## triiron tetraselenide (No. 227)
DFT-r2SCAN results
total spin moment per formula unit: 3.88 μB

## Zr3MoS4Se2Te2 (No. 1)
DFT (LDA) results
magnetic moment: 0.00 μB/formula unit

## C18H26CuN4O4S2 (No. 2)
r²SCAN+rVV10 results
total magnetic moment per formula unit: 1.00 μB

## rubidium tetrachlorocuprate (No. 64)
B3LYP results
total magnetic moment: 1.00 μB per formula unit